DFT results

compound, symmetry, case, theory, remark, result, experimental value
V2Te3, R-3c, "neutral V vacancy, 30-atom cell, Te-rich", SCAN+rVV10, doubtful: it includes the strain energy of another functional's geometry, formation enthalpy 0.90 eV, -
CsAcSeTe, No. 160, "-2.4% strain along the [0001] axis, no transverse cell relaxation", r2SCAN+D3(BJ)-ATM, -, calculated energy band gap 2.30 eV, -
Pd2AuIn, No. 123, -, PBEsol, -, ρ(300 K) 9.1 μΩ·cm, -
RbKMgO2, No. 107, at the lattice parameters of RbKCdO2, HSE06, -, calculated minimum direct band gap 2.131 eV, -
NbSe2, P-62c, -, r2SCAN+rVV10, -, exfoliation energy normalised by in-plane area 18.1 meV/Å^2, -
zirconium silicate (ZrSiO4), No. 119, -, HSE06+BSE, -, binding energy E_bind of the lowest momentum-direct exciton 0.709 eV; BSE refractive index at 589 nm 1.982, "ZrSiO4 (zircon, I41/amd): refractive index = 1.923 (at 589 nm, approximate)"
ZnTe, P63mc, "interstitial H, in the growth that favours it most", r2SCAN+rVV10 with HSE06 band edges, -, ΔHf (EF = E_VBM + Eg/2) 2.09 eV, -
Y3AgSnS7, No. 173, -, r2SCAN shifted to the HSE06 gap, -, calculated absorption edge offset above Eg 0.25 eV; absorption threshold for vertical transitions at α = 10 μm⁻¹ 3.60 eV; 589 nm absorption coefficient due to k-conserving transitions 0.00 per μm; limiting efficiency of a 0.5-micrometre-thick solar cell based on the direct absorption spectrum 7.5 %, -
Cs2Th2As3, R-3m, -, rev-vdW-DF2, -, energy barrier for interlayer sliding 0.03 meV/Å^2; interlayer sliding barrier (at the harder gap if there are two) 0.03 meV/Å^2, -
LaFeP, No. 129, -, r2SCAN+rVV10, "metallic, and in good metals electrons carry most of the heat", B/G 1.11; longitudinal sound velocity 3.98 km s⁻¹; S-wave velocity VS 2.54 km s⁻¹; average sound velocity 2.80 km s⁻¹; Debye temperature TD 305 K; minimum lattice thermal conductivity 0.68 W m⁻¹ K⁻¹, -
α-zinc pyrovanadate, -, antisite vanadium on the zinc sublattice, r2SCAN with HSE06 band edges, -, (3+/2+) thermodynamic transition level above the valence band edge 1.00 eV; (3+/2+) thermodynamic transition level below the conduction band edge 3.04 eV; (2+/1+) thermodynamic transition level above the valence band edge 2.05 eV; (2+/1+) thermodynamic transition level below the conduction band edge 1.98 eV; (1+/0) thermodynamic transition level above the valence band edge 3.12 eV, -
Ba3V4Ag3, Cmcm, -, r2SCAN, -, magnetization M 0.00 μ_B/atom, -
C14H14FNO2, No. 2, -, r2SCAN+rVV10, -, Bader volume averaged over C sites 8.6 Å3; Bader volume averaged over H sites 6.5 Å3; Bader volume averaged over O sites 17.7 Å3; Bader volume averaged over N sites 11.2 Å3; Bader volume averaged over F sites 15.4 Å3, -
Sc2CrN3, I4/mmm, -, r2SCAN, not the ground state, DOS near EF (about ±0.2 eV) 0.060 states/eV per atom; spin polarization near the Fermi level 69.84 %; largest on-site spin moment 2.590 Bohr magnetons, -
K2Na4Be2O5, No. 136, "sodium self-interstitial (Na_i), under the most favorable growth conditions for the defect", r2SCAN with HSE06 band edges, -, ΔHf (EF = E_VBM + Eg/2) 1.15 eV, -
SrNiSi, No. 198, -, r2SCAN, -, plasma energy ħω_p 2.47 eV; root-mean-square Fermi velocity 4.97 ×10⁵ m/s; product of resistivity and mean free path 40.3 ×10⁻¹⁶ Ω m², -
Ca5Pb3, No. 193, -, r2SCAN, -, wavelength at the reflectance minimum 580 nm; reflectance at the local minimum of the reflection spectrum 42 %, -
CrHfTe4, P2/m, -, r2SCAN+rVV10, "metallic, and in good metals electrons carry most of the heat", B/G 2.02; longitudinal sound velocity 2.74 km s⁻¹; S-wave velocity VS 1.50 km s⁻¹; average sound velocity 1.67 km s⁻¹; Debye temperature TD 163 K; minimum lattice thermal conductivity 0.34 W m⁻¹ K⁻¹, -
NaSrBiSe3, No. 11, -, r2SCAN shifted to the HSE06 gap+SOC, -, calculated absorption edge offset above Eg 0.16 eV; absorption threshold for vertical transitions at α = 10 μm⁻¹ 2.13 eV; 589 nm absorption coefficient due to k-conserving transitions 9.0 per μm; limiting efficiency of a 0.5-micrometre-thick solar cell based on the direct absorption spectrum 23.9 %, -
Nb10Ga3Sn3, No. 1, "neutral missing gallium atom (v_Ga) (next to 2 Ga and 8 Nb), simulation box of 32 atoms", r2SCAN, -, average outward breathing displacement of the defect's nearest neighbours -0.072 Å; maximum displacement of a host atom from its unrelaxed position 0.118 Å, -
Ag3ThBr8, No. 166, -, r2SCAN+rVV10, -, net spin moment with SOC 0.98 μB per formula unit, -
NiCu3Ag2, P-3m1, -, LDA, -, average volume per atom 12.7 Å^3/atom, -
Ca3Fe2O5F2, No. 139, -, r2SCAN, doubtful: two programs disagree under PBEsol, DOS near EF (about ±0.4 eV) 0.196 states/eV per atom, -
L12-ordered AuNi3, -, at the lattice parameters of AuCu3, r2SCAN, -, lowest zone-center optical phonon frequency (negative if imaginary) 100.7 1/cm, -
YCuZnAs2, No. 156, -, r2SCAN+SOC, "The undoped crystal's own electrons and holes change the coefficient by 10 μV/K or more up to 10¹⁸ per cm³ at 300 K, up to 10¹⁹ at 600 K and up to 10²⁰ at 900 K, and the second set's often at heavier doping and lower temperature too. Those values hang on the gap, and on giving electrons and holes the same relaxation time. r2SCAN usually makes a gap too narrow. HSE06 gives these bands a gap of 0.37 eV", intrinsic thermopower at 300 K with a scattering rate proportional to the density of states 221 μV/K; intrinsic thermopower at 600 K with a scattering rate proportional to the density of states 128 μV/K; intrinsic thermopower at 900 K with a scattering rate proportional to the density of states 102 μV/K, -
CuMgZnAlS4, No. 82, -, DD-r2SCANH, -, calculated energy band gap 3.91 eV, -
SrPt2Al, No. 166, -, r2SCAN, -, elastic modulus c11 202 GPa; elastic modulus c12 76.3 GPa; elastic modulus c13 75.9 GPa; elastic modulus c33 216 GPa; elastic modulus c44 43.5 GPa; elastic modulus c14 1.0 GPa, -
CdMg3O4, No. 160, -, r2SCAN, -, E_f -2.38 eV/atom, -
ScCu2Zn4, No. 139, -, r2SCAN, -, plasma energy ħω_p 5.24 eV; root-mean-square Fermi velocity 6.80 ×10⁵ m/s; product of resistivity and mean free path 12.6 ×10⁻¹⁶ Ω m²; lowest plasma frequency ωp 5.03 eV; maximum plasma frequency 5.62 eV; ρλ product along the best axis 11.2 ×10⁻¹⁶ Ω m², -
Sc6NiSb2, No. 189, -, r2SCAN, -, local magnetic moment on Ni 0.27 Bohr magnetons; local magnetic moment on Sb -0.03 Bohr magnetons, -
NiSi(BO3)2, No. 148, -, r2SCAN+U, -, bulk modulus B0 207 GPa, -
CuGaPb2, No. 140, -, r2SCAN, -, ρ 9.86 g/cm³; cohesive energy per atom 2.99 eV/atom; Fermi-level density of states 0.425 per eV per atom, -